Simulation summary

r²SCAN predicts that CdCu₂GeTeS₃ [Cm, monoclinic] (remark: without LO-TO splitting) has a top zone-centre optical mode of 352 cm^-1. r²SCAN+U and HSE06 predicts that FeZnP₂O₇ [P1̄, triclinic] has a static ε_r of 8.5. r²SCAN predicts that In₂Ca [P6₃/mmc, hexagonal] has a ħω_p of 2.04 eV, a root-mean-square Fermi velocity of 6.02 ×10⁵ m/s, a λ × ρ_0 of 75.4 ×10⁻¹⁶ Ω m², a minimum unscreened plasma frequency of 1.52 eV, a Drude plasma energy (maximum over directions) of 2.26 eV and an electrical resistivity times electron mean free path (ρ·λ) for transport along the best axis of 61.8 ×10⁻¹⁶ Ω m². r²SCAN+rVV10 with HSE06 band edges gives Ge on As's site in CdAs2 [I4122] (in the growth that favours it most) a formation energy (E_F = E_g/2) of 1.02 eV.